Calculated properties

r2SCAN+rVV10 run on Cl2 Mg1 N2 [C2/m] finished: effective electron mass in the b direction = 1.6 m_0, me* along a = 1.9 m_0
r2SCAN run on O5 Te1 Zr1 [C2/c] finished: conduction-band effective mass along the bc-plane normal = 0.32 m_0, effective electron mass in the b direction = 0.60 m_0, electron effective mass me* along the c direction = 1.1 m_0
r2SCAN run on F11 Pr1 Zr2 [Ibam] finished: me* along a = 1.9 m_0, effective electron mass in the b direction = 2.4 m_0, electron effective mass me* along the c direction = 30 m_0
r2SCAN run on Ca1 O5 Si1 Sn1 [C2/c] finished: effective electron mass at 5° to the c direction = 0.41 m_0, effective electron mass in the b direction = 0.46 m_0, electron mass in a direction 5° away from the perpendicular to the b–c plane = 0.47 m_0
r2SCAN run on F6 K2 Sn1 [P4₂/mnm] finished: electron mass m* in the basal (ab) plane = 0.75 m_0, electron effective mass me* along the c direction = 0.73 m_0
r2SCAN run on Nb1 O12 P4 [C2/c] finished: me* along [101̄] = 28 m_0, effective electron mass in the b direction = 36 m_0, effective electron mass at 10° to the [101] direction = 50 m_0
r2SCAN run on F4 Rh1 [Fdd2] finished: effective electron mass in the b direction = 4.8 m_0, me* along a = 5.4 m_0, electron effective mass me* along the c direction = 8.2 m_0
r2SCAN+rVV10 run on Ba1 In2 P2 [P2₁/m] finished: effective electron mass in the b direction = 0.13 m_0, me* along a = 0.31 m_0, electron effective mass perpendicular to the ab plane = 10 m_0